LiAg3F2 [P-3m1] was studied in r2SCAN, with the LDA for the positron, where its defect-free positron lifetime τ_bulk equals 141 ps.